Calculated properties

D022 titanium trialuminide [I4/mmm]
functional: r2SCAN
unit cell volume (Z = 2): 125.3 Å³

Li<sub>2</sub>ScNpS<sub>4</sub> [P2/m]
functional: r2SCAN
unit cell volume (Z = 1): 158.5 Å³

aluminium tantalate [I4<sub>1</sub>md]
functional: SevenNet-l3i5 (machine-learned potential)
unit cell volume (24 atoms): 254.5 Å³

NaCa<sub>3</sub>Pd<sub>4</sub>N<sub>4</sub> [P4/mmm]
functional: r2SCAN+rVV10
unit cell volume (12 atoms): 191.6 Å³

Mn<sub>2</sub>HfO<sub>6</sub> [P-31m]
functional: r2SCAN
unit cell volume (9 atoms): 91.98 Å³
volume per atom: 10.22 Å³

bismuth indate [Pna2<sub>1</sub>]
functional: SevenNet-l3i5 (machine-learned potential)
unit cell volume: 291.8 Å³
number of formula units Z: 4

Os<sub>2</sub>B [P6<sub>3</sub>/mmc]
functional: r2SCAN
conventional cell volume (6 atoms): 69.54 Å³

CaCoCr3O8 [R-3m]
functional: PBE+U
unit cell volume (hexagonal axes): 489.8 Å³
number of atoms in the cell: 39
volume per atom: 12.56 Å³